First-principles data

| compound | space group | case | theory | theoretical lowest direct bandgap [eV] |
|---|---|---|---|---|
| In4AlP4As | I-4m2 | (100) surface, 6.2 Å film | GGA-PBEsol | 0.824 |
| NaLuRuH6 | F-43m | - | HSEsol+SOC | 3.934 |
| tetragonal Ba₂TiSnO₆ | P4/mmm, #123 | shear strain of +3.6% between the [001] and [110] directions | r²SCAN | 3.240 |
| triclinic AlBr₂I | P-1, #2 | under 2 GPa pressure | DD-PBE0 | 5.114 |